Calculated properties

According to r2SCAN, Ag1 Al4 [No. 166] has a cell volume (hexagonal axes) of 242.7 Å³ and a number of formula units Z of 3.

According to PET-MAD-S 1.6 (machine-learned potential), Pt2Sn [I4/mmm] has a unit cell volume (Z = 2) of 115.9 Å³ and a volume per atom of 19.32 Å³.

According to SCAN, Cl3 Mg3 P1 [No. 6] has a conventional cell volume (7 atoms) of 187.7 Å³.

According to HSE06, Y(SeO3)F [P21/m] has a unit-cell volume of 201.2 Å³, a number of formula units Z of 2 and a volume per atom of 16.77 Å³.